We ran DFT-PBEsol on NbCoNiSi2 (F222) and found that its density of states within about 0.4 eV of the Fermi level is 0.635 states/eV per atom, its spin polarisation near the Fermi level is 2.38 %, its highest zone-centre vibration of the computed cell is 550.5 cm⁻¹, its largest spin moment on one atom is 0.188 μB and its energy of mixing from NbNi2Si2 and NbCo2Si2 in the I4/mmm structure is 13.01 meV/atom.
When orthorhombic LiYHfS4 (#74) is calculated with DFT-r2SCAN, the hole mass (along a) is 0.36 m_e, the hole mass (along c) is 1.2 m_e and the hole mass (along b) is 2.2 m_e.
When orthorhombic Au5Si (#38) is calculated with DFT-PBEsol, the volume is 16.7 Å³/atom.
We ran DFT-r2SCAN on tetragonal Ni5GaB (#123) and found that its plasma frequency is 4.20 eV, its rms Fermi velocity is 3.20 ×10⁵ m/s, its resistivity times mean free path is 10.3 ×10⁻¹⁶ Ω m², its lowest plasma frequency is 4.04 eV, its highest plasma frequency is 4.28 eV and its resistivity times mean free path along best axis is 9.92 ×10⁻¹⁶ Ω m².
When tetragonal ZnAl2SnN4 (#82) is calculated with PET-OMAD-S+D3(BJ) (machine-learned potential), the volume is 11.6 Å³/atom.
When an interstitial H atom in monoclinic BaTeO3 (#11) (defect formation energy minimized over growth conditions) is calculated with r2SCAN with HSE06 band edges, the formation energy with Fermi level at valence band top (charge +1) is -1.49 eV and the formation energy with Fermi level at valence band top (charge -1) is 4.78 eV.
When tetragonal In2IrO6 (#136) is calculated with DFT-HSE06, the theoretical least direct gap is 1.34 eV and the theoretical band gap with spin-orbit coupling is 1.17 eV.
We ran DFT-HSE06 on orthorhombic CsYMnS3 (#63) and found that its theoretical band gap is 3.13 eV.
When rhombohedral NiIr3B3 (#148) is calculated with DFT-r2SCAN, the mean interband ε2 from 800 to 2500 nm is 51.
When rhombohedral LaYAsSe (#160) is calculated with r2SCAN+rVV10, the formation energy is -2.05 eV/atom.
When cubic PtAlSn (#216) is calculated with DFT-PBEsol, the lowest optical phonon at the zone centre (negative if imaginary) is 165.5 cm⁻¹.
When p-type conduction in orthorhombic ordered Ba0.75Sr0.25O (#65) is calculated with r2SCAN with spin–orbit coupling, the Seebeck coefficient at 300 K (doping 1e+18 per cm³) is 580 μV/K, the Seebeck coefficient at 300 K (doping 1e+19 per cm³) is 385 μV/K, the Seebeck coefficient at 300 K (doping 1e+20 per cm³) is 206 μV/K and the Seebeck coefficient at 300 K (doping 1e+21 per cm³) is 85 μV/K.
We ran DFT-r2SCAN on orthorhombic Np3(SH)S5 (#36) and found that its net spin moment (with spin-orbit coupling) is 9.61 μB per formula unit.
When BiGaCrO6 (P42nm) is calculated with DFT-r2SCAN, the nearest neighbours (Cr–O) is 1.90 Å, the nearest neighbours (Ga–O) is 1.97 Å and the nearest neighbours (Bi–O) is 2.08 Å.
We ran DFT-r2SCAN on cubic In3(PO4)2 (#220) and found that its static dielectric constant is 23.6.
When tetragonal SrCu2 (#141) is calculated with DFT-r2SCAN, the absorption of a small sphere in water (400 to 700 nm) is 28 μm²/μm³ and the absorption of a small sphere in water (700 to 1350 nm) is 6.1 μm²/μm³.